Calculated properties

Crystal; Space group; Theory; Ratio of absorption cross-section to particle volume for a small sphere suspended in water at wavelengths of 400 to 700 nm [μm²/μm³]; Ratio of absorption cross-section to particle volume for a small sphere suspended in water at wavelengths of 700 to 1350 nm [μm²/μm³]
Y2PdSi3; Fmmm; r2SCAN; 13; 6.1
BaMg2Sn4; Immm; r2SCAN; 10; 5.9
Y7In3C2; Cmmm; r2SCAN; 14; 4.1
ordered Mg0.2Zn0.8Pt; P4/mmm; r2SCAN; 20; 5.8
Mg2Rh4Pt2B; I4/mmm; r2SCAN; 17; 3.7
Mg5Ag2Ga5; C2/m; r2SCAN; 9.4; 3.2
TiTaRh2; P4/mmm; r2SCAN; 11; 3.7
CaMgPd5P2; P4/mmm; r2SCAN; 19; 3.9
SrRh2Si; P63/mmc; r2SCAN; 22; 4.6
BaPd4Ga8; I4/mmm; r2SCAN; 16; 4.2
ScZrPtZn; Pmmm; r2SCAN; 20; 5.8
BaRh3BAs; Cmcm; r2SCAN; 15; 4.3
CaLa5Al3; P63/mcm; r2SCAN; 18; 4.4
FeNiPd6; P4/mmm; r2SCAN; 14; 3.2
YZnGa; Immm; r2SCAN; 18; 6.5
Mg3RhGa4; C2/m; r2SCAN; 14; 3.7
AlTa4S8; F-43m; r2SCAN; 6.4; 3.8
Ca2NiRhSi2; P-4m2; r2SCAN; 23; 8.2
V6SnSb; Pm-3; r2SCAN; 11; 3.3
YTiRu2; P4/mmm; r2SCAN; 9.8; 5.7
SrPtGaGe2; I-4m2; r2SCAN; 16; 5.7
Y5Al2As; I4/mcm; r2SCAN; 20; 5.3
La4Mg; I4/mmm; r2SCAN; 16; 4.1
La2NCl; R-3m; r2SCAN; 37; 6.5
TiNbMn4; R3m; r2SCAN; 11; 3.6
MoIrPt2; Pmm2; r2SCAN; 6.8; 2.7
La2FeN2; I4/mmm; r2SCAN; 15; 10
Y4ScIn5; P4/mmm; r2SCAN; 15; 4.1
Ba2Ir2Ga5; P4/mmm; r2SCAN; 12; 5.0
LaPd2Ga3; P6/mmm; r2SCAN; 23; 6.1
ScPd6Ag; P4/mmm; r2SCAN; 13; 6.2
Ti6C4Sb; Cmcm; r2SCAN; 13; 5.9